DFT results

## CsAgHfTe₃ (P2₁/m, no. 11)
r2SCAN+rVV10 results
bulk modulus: 26 GPa